DFT results

According to r²SCAN, Zr5TiIr6 (C2/m) has a cell volume V of 425.5 Å³ and a number of atoms in the cell of 24. According to MACE-MPA-0 (machine-learned potential), Ba8Bi2AsP (Amm2) has a unit-cell volume (24 atoms) of 996.2 Å³.